First-principles data

Formula  Symmetry  Case  Functional  Remark  Result  observed
Au2SnSb  R-3m  -0.75% biaxial strain in the (11-20) plane  PET-OMat-S (machine-learned potential)  -  lowest optical phonon frequency at Γ (imaginary shown as negative) 69.51 cm-1  -
monoclinic yttrium oxide  C2/m  valence-band holes  HSE06 with spin–orbit coupling  -  maximum power factor divided by relaxation time at 300 K 19 ×10¹⁰ W/(m K² s); maximum power factor divided by relaxation time at 600 K 30 ×10¹⁰ W/(m K² s); maximum power factor divided by relaxation time at 900 K 32 ×10¹⁰ W/(m K² s)  -
monoclinic O12Pb2V5  P2/c  -  r2SCAN+U  -  G-modulus 39.0 GPa; E-modulus 96.3 GPa; Poisson's ratio ν 0.24; theoretical density 5.66 g/cm3; K 41.7 GPa; universal anisotropy index A^U 3.1  -
MnSO4  C2/c  -  r2SCAN+U  -  calculated band gap 4.02 eV  -
hexagonal ferric selenite (Fe2(SeO3)3)  P6_3/m  -  PBE+U  -  E_f -1.30 eV/atom  Fe2(SeO3)3 (phase not stated): formation enthalpy -1706.2 kJ/mol (298 K)
tetragonal Co2Pd2Rh  I4/mmm  double counting: fixed, kelvin: 600  PBEsol+DMFT at 600 K with a fixed double counting, paramagnetic  -  calculated paramagnetic-phase band gap from dynamical mean-field theory 0.0 eV; m*/m_DFT from DMFT 3.40; DMFT-calculated electronic heat capacity coefficient per f.u. 97.6 mJ/(mol K²); largest persistent on-site moment along one axis in the paramagnetic DMFT solution 1.50 μB; largest instantaneous local magnetic moment along one axis from DMFT 1.90 μB  -
orthorhombic Cu2MgS4Si  Pmn2_1  -  r2SCAN meta-GGA  signs depend on the cell's orientation  NLO coefficient d31 3.93 pm/V; NLO coefficient d32 1.14 pm/V; NLO coefficient d33 -0.51 pm/V  -
C7Si  P-4m2  -  LAK  -  calculated band gap 2.14 eV  -
tetragonal CrZn12  I4/mmm  -  r2SCAN meta-GGA  -  reflection dip wavelength λ_dip 630 nm; reflectivity at the dip wavelength 67 %  -
Zn2HfO4  Pbam  (010) surface, 4.8 Å film  HSE06 hybrid DFT  -  absorbed-to-incident intensity ratio I_abs/I0 at 589 nm (free-standing film) 0.000 %; absorbed-to-incident intensity ratio I_abs/I0 at 193 nm (free-standing film) 3.847 %  -
trigonal BaO3Sr2  P-3m1  (10-12) slab  r2SCAN meta-GGA  -  specific surface energy 0.52 J/m^2  -
orthorhombic Cu5GaY6  Cmmm  -  r2SCAN meta-GGA  -  E_f -0.30 eV/atom  -
Rb2FePu3O12  C2/m  -  r2SCAN meta-GGA  -  hole effective mass at 12° from the a* axis 3.4 m₀; hole effective mass along [010] 5.7 m₀; mh* (12° from c) 14 m₀  -
K5OsO6  C2/m  -  r2SCAN meta-GGA  -  hole effective mass along [010] 12 m₀; hole effective mass at 12° from [101] 13 m₀  -
monoclinic BiGaTe  Cm  -  r2SCAN+rVV10  -  effective mass of electrons in the layer plane 0.36 m₀; DOS effective mass md* of the conduction band 0.99 m₀; conduction band effective density of states Nc at 300 K 2.5e+19 per cm³; energy separation to the next conduction band 0.80 eV; effective mass of a hole (m*h) 0.31 m₀; intralayer hole effective mass 0.32 m₀  -
orthorhombic Ge3Li2Tm3  Cmcm  -  r2SCAN meta-GGA  -  n(Tm 5d) per atom summed over filled states 2.0; occupied Tm 5d band center relative to the Fermi level -2.31 eV; n(Ge 4s) per atom summed over filled states 1.4; occupied Ge 4s band center relative to the Fermi level -8.56 eV; n(Ge 4p) per atom summed over filled states 3.3; occupied Ge 4p band center relative to the Fermi level -2.36 eV  -
tetragonal AuHf5  P4/mmm  -  vdW-DF3-opt1  -  volume per atom 20.6 Å^3/atom  -
monoclinic Be2MgS3  Cc  vacant S site (Va_{S}), on the 4a site, fractional coordinates 0.36, 0.23, 0.63  r2SCAN with HSE06 band edges  further charges may be stable  spectral width of the emission at T = 300 K (h⁺ capture, initial q = +1) 0.59 eV  -
tetragonal Cd5Ni4Pd2Zn  I4/mmm  -  SevenNet-0 (machine-learned potential)  -  E_f -0.15 eV/atom  -
Ag2HgSnTe3S  Cm  -  r2SCAN+rVV10  -  average self-force constant of Ag 53 N/m; average self-force constant of Hg 57 N/m; average self-force constant of Sn 155 N/m; average self-force constant of Te 104 N/m; average self-force constant of S 112 N/m  -
tetragonal Fe4Mn3  I4/mmm  -  r2SCAN meta-GGA  -  interband ε2 at 0.5 eV 64; interband ε2 at 0.75 eV 66; interband ε2 at 1 eV 43; interband ε2 at 1.25 eV 38; interband ε2 at 1.5 eV 37; interband ε2 at 2 eV 29  -
C9H14BrNO  Cc  -  r2SCAN+rVV10  -  Bader volume averaged over C sites 8.0 Å^3; Bader volume averaged over H sites 6.2 Å^3; Bader volume averaged over O sites 16.0 Å^3; Bader volume averaged over N sites 8.9 Å^3; Bader volume averaged over Br sites 35.2 Å^3  -
trigonal Al3N2Sc9  P-3m1  P = 12 GPa  revTPSS  doubtful: the average over energy may be far from the value at the Fermi level itself, and can even change the other way  density of states N(E) averaged over approximately EF ± 0.4 eV 0.705 states/eV per atom  -
Fm-3m LaSb(100)/Fm-3m ZrO2(111) stack  -  -  r2SCAN+rVV10  this method failed a lab check: work of separation  work of separation W_sep 0.82 J/m^2  -
tetragonal InMg2Y3  P4/mmm  -  DFT (PBEsol)  -  lowest optical phonon frequency at Γ (imaginary shown as negative) 80.53 cm-1  -
hexagonal C6Cs2N9Na  P6_3/m  -  HSE06 hybrid DFT  -  calculated min. direct gap 5.75 eV; calculated electronic band gap Eg with SOC included 5.73 eV  -
Fe6H  P4/nmm  -  r2SCAN meta-GGA  -  E_f 0.02 eV/atom  -
tetragonal Hf3MgRu2  P4/mmm  -  r2SCAN meta-GGA  -  unsigned quadrupole coupling constant (QCC) of Ru 30.9 MHz; highest-frequency Ru NQR line 9.26 MHz  -
Ge3Sb2O9  P63/m  -  HSE06 hybrid DFT  -  net magnetic moment μ 0.00 μB per atom  -
LiBa4CuO4(CO3)2  I-42m  -  r2SCAN with spin–orbit coupling  The undoped crystal's own electrons and holes change the coefficient by 10 μV/K or more up to 10¹⁸ per cm³ at 900 K, and the second set's often at heavier doping and lower temperature too. Those values hang on the gap, and on giving electrons and holes the same relaxation time. r2SCAN usually makes a gap too narrow. HSE06 gives these bands a gap of 2.69 eV  900 K thermoelectric power (TEP) without doping -47 μV K⁻¹  -
orthorhombic Cu2S3Si  Cmc2_1  at T = 600 K  r2SCAN meta-GGA  -  lattice thermal conductivity (kL) 2.7 W/(m K); isotopically pure lattice thermal conductivity 2.7 W/(m K); κ_lat (grain size 100 nm) 1.4 W/(m K); lattice contribution to the thermal diffusivity 1.2 mm²/s; constant-volume volumetric heat capacity ρc_v 2.29 MJ/(m³ K); heat-capacity-weighted anharmonic linewidth-to-frequency ratio in percent 6.9  -
orthorhombic Ca2CoCuN2  Pmmm  at T = 600 K  r2SCAN meta-GGA  -  median speed of the phonons responsible for heat conduction along the easiest heat-flow direction 4.4 km/s; median phonon lifetime (heat-carrying modes, κ_max direction) 2.5 ps  -